{"formula": "Sc3Ti2NbN6", "sg": "C2/m, no. 12", "xc": "r²SCAN", "resistivity times mean free path along worst axis [×10⁻¹⁶ Ω m²]": 12.1}
{"formula": "Sn2Ge4Te3S3", "sg": "Pm, no. 6", "xc": "PBEsol", "mean distance from Te to its 3 nearest neighbours [Å]": 2.817, "mean distance from S to its 3 nearest neighbours [Å]": 2.508}
{"formula": "TaNb2Mo3(110) surface", "sg": "P4/mmm, no. 123", "case": "6.8 Å thin film", "xc": "HSE06", "work function [eV]": 4.7}
{"formula": "Ce3Al", "sg": "P6_3/mmc, no. 194", "xc": "LDA", "net magnetic moment [μB/atom]": 0.0}
{"formula": "NiCr2GeO6", "sg": "R3, no. 146", "xc": "HSE06", "electronic permittivity": 4.72, "refractive index": 2.17, "birefringence": 0.012, "reflectance below the gap": 0.137, "electronic polarisability [Å³ per formula unit]": 12.8}
{"formula": "AcSbF8", "sg": "P2_1/m, no. 11", "xc": "r2SCAN + SOC", "valence spin splitting [meV]": 0.00, "valence spin splitting coefficient α [eV Å]": 0.00, "conduction spin splitting [meV]": 0.00, "conduction spin splitting coefficient α [eV Å]": 0.00}
{"formula": "NbPt2", "sg": "I4/mmm", "xc": "PET-OMat-S (machine-learned potential)", "lowest optical phonon at the zone centre (negative if imaginary) [cm⁻¹]": 103.6}
{"formula": "gallium sesquitelluride (Ga2Te3)", "sg": "Cc, no. 9", "case": "iodine atom occupying a tellurium lattice site (I_Te), Wyckoff position 4a (0.13, 0.42, 0.36)", "xc": "r2SCAN+rVV10 with HSE06 band edges", "unpaired electrons (charge +1)": 0.00, "unpaired electrons (charge 0)": 1, "unpaired electrons (charge -1)": 0.00}